Simulation summary

GGA-PBEsol predicts that β-Sn$_{3}$N$_{4}$ [P6$_{3}$/m] has a cell volume V of 232.1 Å³, a number of atoms in the cell of 14 and a volume per atom of 16.58 Å³. r²SCAN+rVV10 gives Sr$_{2}$VN$_{3}$ [C2/c] a unit cell volume of 760.8 Å³ and a number of atoms in the cell of 48. HSE03 predicts that HgCd2SSe2 [Cm] has a volume of the conventional unit cell of 336.5 Å³ and a number of atoms in the cell of 12. r²SCAN+rVV10 predicts that BiMoS3 [P3] has a unit cell volume of 1589 Å³ and a number of atoms in the cell of 70. r²SCAN predicts that Cs$_{2}$CaMgBi$_{2}$ [P$\bar{4}$m2] has a volume of the unit cell of 252.0 Å³ and a number of formula units Z of 1. r²SCAN+rVV10 predicts that Ag$_{2}$SnSe$_{3}$ [Imm2] has a unit cell volume (12 atoms) of 328.0 Å³. GGA-PBE predicts that 1T-TaSe$_{2}$ has a cell volume of 73.11 Å³ and a number of formula units Z of 1. r²SCAN+SOC gives Lu$_{2}$AlSi$_{2}$ [Immm] a unit cell volume (10 atoms) of 188.1 Å³. r²SCAN predicts that NaP4N7 [Pmn21] has a conventional cell volume (Z = 2) of 276.0 Å³. r²SCAN predicts that Zr$_{2}$GeO$_{6}$ [I4$_{1}$/a] has a conventional cell volume of 779.0 Å³ and a number of atoms in the cell of 72. r²SCAN predicts that Y$_{4}$Ti$_{3}$O$_{12}$ [P$\bar{1}$] has a unit cell volume (38 atoms) of 479.6 Å³ and a volume per atom of 12.62 Å³. r²SCAN+rVV10 gives SrAuSi$_{3}$ [I4mm] a cell volume V of 192.2 Å³, a number of formula units Z of 2 and a volume per atom of 19.22 Å³. WC predicts that TiTaWMo [Cmm2] has a unit cell volume of 128.7 Å³ and a number of formula units Z of 2. r²SCAN+rVV10 gives Mo$_{2}$Ti$_{3}$Mn [R$\bar{3}$m] a cell volume V (hexagonal axes, 18 atoms) of 271.1 Å³ and a volume per atom of 15.06 Å³. GGA-PBEsol predicts that ZrPdNiSi$_{2}$ [I$\bar{4}$m2] has a unit-cell volume of 144.9 Å³, a number of atoms in the cell of 10 and a volume per atom of 14.49 Å³. EAM (force field) gives CoCu$_{3}$Ni [Cm] a cell volume of 114.8 Å³ and a number of atoms in the cell of 10. GGA-PBEsol predicts that MgHgZnS3 [P3m1] has a unit cell volume of 134.0 Å³, a number of formula units Z of 1 and a volume per atom of 22.34 Å³. HSE predicts that KMg4SbBi2 [P4/mmm] has a unit cell volume of 252.3 Å³, a number of atoms in the cell of 8 and a volume per atom of 31.53 Å³. PET-OMAD-S (machine-learned potential) predicts that SnSiO$_{4}$ [P$\bar{4}$2$_{1}$m] has a cell volume of 118.6 Å³ and a number of formula units Z of 2. GGA-PBEsol predicts that RuCoGeSi [P2$_{1}$] has a unit cell volume (8 atoms) of 100.4 Å³. r²SCANh predicts that rock-salt LaS [Fm$\bar{3}$m] has a conventional cell volume of 203.4 Å³, a number of atoms in the cell of 8 and a volume per atom of 25.43 Å³. rev-vdW-DF2 predicts that BaCd$_{2}$AuZn [I4mm] has a unit-cell volume of 251.7 Å³, a number of atoms in the cell of 10 and a volume per atom of 25.17 Å³. HSE gives BaSrSnO$_{4}$ [Cmcm] a unit cell volume of 436.0 Å³ and a number of formula units Z of 4. GGA-PBEsol gives ZrNbH$_{4}$ [R$\bar{3}$m] a conventional cell volume (hexagonal axes, 18 atoms) of 149.5 Å³. GGA-PBEsol predicts that Hg$_{3}$Zn$_{2}$S$_{5}$ [R3m] has a cell volume (hexagonal axes) of 683.2 Å³ and a number of formula units Z of 3. WC gives TlCdRhI6 [P312] a unit-cell volume (9 atoms) of 337.0 Å³ and a volume per atom of 37.45 Å³. r²SCANh gives Ca$_{2}$LuNbO$_{6}$ [R3] a unit-cell volume (hexagonal axes) of 392.7 Å³ and a number of formula units Z of 3. r²SCAN gives BaSrSnS$_{4}$ [P2$_{1}$/m] a unit cell volume (14 atoms) of 402.8 Å³. optPBE-vdW predicts that TiCu$_{2}$ [Cmcm] has a unit cell volume (12 atoms) of 163.3 Å³. GGA-PBEsol gives KC [I4$_{1}$/acd] a unit-cell volume of 807.7 Å³ and a number of formula units Z of 16. RPBE predicts that KBiHf$_{2}$O$_{6}$ [Pmm2] has a unit cell volume (Z = 1) of 148.2 Å³. GGA-PBEsol gives BaMn2Bi2 [I4/mmm] a cell volume (Z = 2) of 272.6 Å³.